Crystal	Symmetry	Functional	Hull distance [meV atom⁻¹]	D_calc [g cm⁻³]
triclinic copper vanadium oxide Cu7V6O19	P-1	r2SCAN+U	0.0	5.11